Computed values

Crystal; Theory; Remark; Result
a-ZrAlON (29 at.% Zr, 8.7 at.% Al, 44.9 at.% O and 17.4 at.% N); r2SCAN+rVV10; "a learned potential made the glass; this method failed its lab check; its conductivities tend to be low"; "AF thermal conductivity at 100 K 0.466 W/(m K); AF thermal conductivity at 150 K 0.668 W/(m K); AF thermal conductivity at 200 K 0.816 W/(m K); AF thermal conductivity at 250 K 0.921 W/(m K); AF thermal conductivity at 400 K 1.09 W/(m K); AF thermal conductivity at 500 K 1.14 W/(m K)"
a-SiAlON (27.2 at.% Si, 10 at.% Al, 49.6 at.% O and 13.2 at.% N); r2SCAN+rVV10; "a learned potential made the glass; this method failed its lab check; its conductivities tend to be low"; "AF thermal conductivity at 100 K 0.455 W/(m K); AF thermal conductivity at 150 K 0.675 W/(m K); AF thermal conductivity at 200 K 0.837 W/(m K); AF thermal conductivity at 250 K 0.956 W/(m K); AF thermal conductivity at 400 K 1.17 W/(m K); AF thermal conductivity at 500 K 1.24 W/(m K)"
amorphous silicon potassium oxide (K/(Si+K) = 0.3); r2SCAN+rVV10; "a learned potential made the glass; the cells have voids; this method failed its lab check; its conductivities tend to be low"; "AF thermal conductivity at 100 K 0.350 W/(m K); AF thermal conductivity at 150 K 0.455 W/(m K); AF thermal conductivity at 200 K 0.529 W/(m K); AF thermal conductivity at 250 K 0.583 W/(m K); AF thermal conductivity at 400 K 0.684 W/(m K); AF thermal conductivity at 500 K 0.723 W/(m K)"
a-S-As-Ge (26 at.% As and 14 at.% Ge, balance S); r2SCAN+rVV10; "a learned potential made the glass; this method failed its lab check; its conductivities tend to be low"; "AF thermal conductivity at 100 K 0.154 W/(m K); AF thermal conductivity at 150 K 0.172 W/(m K); AF thermal conductivity at 200 K 0.182 W/(m K); AF thermal conductivity at 250 K 0.188 W/(m K); AF thermal conductivity at 400 K 0.195 W/(m K); AF thermal conductivity at 500 K 0.197 W/(m K)"
a-Te-Si-Se (12 at.% Si and 6 at.% Se, balance Te); r2SCAN+rVV10; "a learned potential made the glass; this method failed its lab check; its conductivities tend to be low"; "AF thermal conductivity at 100 K 0.115 W/(m K); AF thermal conductivity at 150 K 0.118 W/(m K); AF thermal conductivity at 200 K 0.120 W/(m K); AF thermal conductivity at 250 K 0.120 W/(m K); AF thermal conductivity at 400 K 0.121 W/(m K); AF thermal conductivity at 500 K 0.121 W/(m K)"
a-ITZO (In:Zn:Sn = 49:26:25); r2SCAN+rVV10; "a learned potential made the glass; this method failed its lab check; its conductivities tend to be low"; "AF thermal conductivity at 100 K 0.439 W/(m K); AF thermal conductivity at 150 K 0.573 W/(m K); AF thermal conductivity at 200 K 0.667 W/(m K); AF thermal conductivity at 250 K 0.731 W/(m K); AF thermal conductivity at 400 K 0.828 W/(m K); AF thermal conductivity at 500 K 0.857 W/(m K)"
a-Se-As-Ge (34 at.% As and 15 at.% Ge, balance Se); r2SCAN+rVV10; "a learned potential made the glass; this method failed its lab check; its conductivities tend to be low"; "AF thermal conductivity at 100 K 0.134 W/(m K); AF thermal conductivity at 150 K 0.143 W/(m K); AF thermal conductivity at 200 K 0.147 W/(m K); AF thermal conductivity at 250 K 0.149 W/(m K); AF thermal conductivity at 400 K 0.151 W/(m K); AF thermal conductivity at 500 K 0.152 W/(m K)"
amorphous Sb33As29S38; r2SCAN+rVV10; "a learned potential made the glass; this method failed its lab check; its conductivities tend to be low"; "AF thermal conductivity at 100 K 0.141 W/(m K); AF thermal conductivity at 150 K 0.153 W/(m K); AF thermal conductivity at 200 K 0.158 W/(m K); AF thermal conductivity at 250 K 0.161 W/(m K); AF thermal conductivity at 400 K 0.165 W/(m K); AF thermal conductivity at 500 K 0.166 W/(m K)"
amorphous hafnium barium silicon aluminum oxide (Ba/(Hf+Ba+Si+Al) = 0.27, Si/(Hf+Ba+Si+Al) = 0.2, Al/(Hf+Ba+Si+Al) = 0.09); r2SCAN+rVV10; "a learned potential made the glass; this method failed its lab check; its conductivities tend to be low"; AF thermal conductivity at 600 K 0.613 W/(m K)
a-S-Te-Ge (33 at.% Te and 17 at.% Ge, balance S); r2SCAN+rVV10; "a learned potential made the glass; this method failed its lab check; its conductivities tend to be low"; "AF thermal conductivity at 100 K 0.125 W/(m K); AF thermal conductivity at 150 K 0.134 W/(m K); AF thermal conductivity at 200 K 0.138 W/(m K); AF thermal conductivity at 250 K 0.141 W/(m K); AF thermal conductivity at 400 K 0.144 W/(m K); AF thermal conductivity at 500 K 0.144 W/(m K)"
amorphous hafnium zirconium barium oxide (Hf₀.₇₉Zr₀.₁₅Ba₀.₀₆O₁.₉₄); r2SCAN+rVV10; "a learned potential made the glass; this method failed its lab check; its conductivities tend to be low"; "AF thermal conductivity at 100 K 0.401 W/(m K); AF thermal conductivity at 150 K 0.552 W/(m K); AF thermal conductivity at 200 K 0.668 W/(m K); AF thermal conductivity at 250 K 0.753 W/(m K); AF thermal conductivity at 400 K 0.889 W/(m K); AF thermal conductivity at 500 K 0.931 W/(m K)"
a-SiB₁.₁₅C₀.₃₅ (mass density 2.492 g cm⁻³); r2SCAN+rVV10; "a learned potential made the glass; this method failed its lab check; its conductivities tend to be low"; "AF thermal conductivity at 100 K 0.427 W/(m K); AF thermal conductivity at 150 K 0.629 W/(m K); AF thermal conductivity at 200 K 0.763 W/(m K); AF thermal conductivity at 250 K 0.852 W/(m K); AF thermal conductivity at 400 K 0.985 W/(m K); AF thermal conductivity at 500 K 1.02 W/(m K)"
a-S-Ge-Te (27 at.% Ge and 23 at.% Te, balance S); r2SCAN+rVV10; "a learned potential made the glass; this method failed its lab check; its conductivities tend to be low"; AF thermal conductivity at 600 K 0.159 W/(m K)
a-Se-Ge-As (31 at.% Ge and 28 at.% As, balance Se); r2SCAN+rVV10; "a learned potential made the glass; this method failed its lab check; its conductivities tend to be low"; "AF thermal conductivity at 100 K 0.153 W/(m K); AF thermal conductivity at 150 K 0.164 W/(m K); AF thermal conductivity at 200 K 0.169 W/(m K); AF thermal conductivity at 250 K 0.172 W/(m K); AF thermal conductivity at 400 K 0.175 W/(m K); AF thermal conductivity at 500 K 0.175 W/(m K)"
amorphous lead lanthanum tellurium oxide (Pb/(Pb+La+Te) = 0.36, La/(Pb+La+Te) = 0.14); r2SCAN+rVV10; "a learned potential made the glass; this method failed its lab check; its conductivities tend to be low"; "AF thermal conductivity at 100 K 0.248 W/(m K); AF thermal conductivity at 150 K 0.304 W/(m K); AF thermal conductivity at 200 K 0.341 W/(m K); AF thermal conductivity at 250 K 0.367 W/(m K); AF thermal conductivity at 400 K 0.409 W/(m K); AF thermal conductivity at 500 K 0.422 W/(m K)"
amorphous aluminum barium zirconium silicon oxide (Ba/(Al+Ba+Zr+Si) = 0.25, Zr/(Al+Ba+Zr+Si) = 0.2, Si/(Al+Ba+Zr+Si) = 0.16); r2SCAN+rVV10; "a learned potential made the glass; this method failed its lab check; its conductivities tend to be low"; "AF thermal conductivity at 100 K 0.347 W/(m K); AF thermal conductivity at 150 K 0.473 W/(m K); AF thermal conductivity at 200 K 0.562 W/(m K); AF thermal conductivity at 250 K 0.626 W/(m K); AF thermal conductivity at 400 K 0.731 W/(m K); AF thermal conductivity at 500 K 0.765 W/(m K)"
amorphous zirconium niobium hafnium oxide (Nb/(Zr+Nb+Hf) = 0.24, Hf/(Zr+Nb+Hf) = 0.14); r2SCAN+rVV10; "a learned potential made the glass; this method failed its lab check; its conductivities tend to be low"; AF thermal conductivity at 600 K 1.12 W/(m K)
amorphous Si92N8 at 2.439 g/cm³; r2SCAN+rVV10; "a learned potential made the glass; this method failed its lab check; its conductivities tend to be low"; "AF thermal conductivity at 100 K 0.463 W/(m K); AF thermal conductivity at 150 K 0.619 W/(m K); AF thermal conductivity at 200 K 0.709 W/(m K); AF thermal conductivity at 250 K 0.763 W/(m K); AF thermal conductivity at 400 K 0.834 W/(m K); AF thermal conductivity at 500 K 0.853 W/(m K)"
a-Hf-Si-O (cation ratio Hf:Si = 75:25); r2SCAN+rVV10; "a learned potential made the glass; this method failed its lab check; its conductivities tend to be low"; "AF thermal conductivity at 100 K 0.348 W/(m K); AF thermal conductivity at 150 K 0.476 W/(m K); AF thermal conductivity at 200 K 0.574 W/(m K); AF thermal conductivity at 250 K 0.647 W/(m K); AF thermal conductivity at 400 K 0.770 W/(m K); AF thermal conductivity at 500 K 0.810 W/(m K)"
amorphous indium silicon aluminum oxide (Si/(In+Si+Al) = 0.26, Al/(In+Si+Al) = 0.06); r2SCAN+rVV10; "a learned potential made the glass; this method failed its lab check; its conductivities tend to be low"; "AF thermal conductivity at 100 K 0.393 W/(m K); AF thermal conductivity at 150 K 0.505 W/(m K); AF thermal conductivity at 200 K 0.579 W/(m K); AF thermal conductivity at 250 K 0.629 W/(m K); AF thermal conductivity at 400 K 0.710 W/(m K); AF thermal conductivity at 500 K 0.736 W/(m K)"
amorphous Hf48Sr22La20Ba10 oxide; r2SCAN+rVV10; "a learned potential made the glass; this method failed its lab check; its conductivities tend to be low"; AF thermal conductivity at 600 K 0.751 W/(m K)
a-Te-Se-Ge (10 at.% Se and 5 at.% Ge, balance Te); r2SCAN+rVV10; "a learned potential made the glass; this method failed its lab check; its conductivities tend to be low"; "AF thermal conductivity at 100 K 0.133 W/(m K); AF thermal conductivity at 150 K 0.137 W/(m K); AF thermal conductivity at 200 K 0.139 W/(m K); AF thermal conductivity at 250 K 0.139 W/(m K); AF thermal conductivity at 400 K 0.140 W/(m K); AF thermal conductivity at 500 K 0.140 W/(m K)"
a-HfZrScON (33 at.% Hf, 3.5 at.% Zr, 2.3 at.% Sc, 30.6 at.% O and 30.6 at.% N); r2SCAN+rVV10; "a learned potential made the glass; this method failed its lab check; its conductivities tend to be low"; "AF thermal conductivity at 100 K 0.410 W/(m K); AF thermal conductivity at 150 K 0.558 W/(m K); AF thermal conductivity at 200 K 0.674 W/(m K); AF thermal conductivity at 250 K 0.760 W/(m K); AF thermal conductivity at 400 K 0.901 W/(m K); AF thermal conductivity at 500 K 0.945 W/(m K)"
amorphous hafnium tantalum lanthanum oxide (Ta/(Hf+Ta+La) = 0.2, La/(Hf+Ta+La) = 0.05); r2SCAN+rVV10; "a learned potential made the glass; this method failed its lab check; its conductivities tend to be low"; AF thermal conductivity at 600 K 0.959 W/(m K)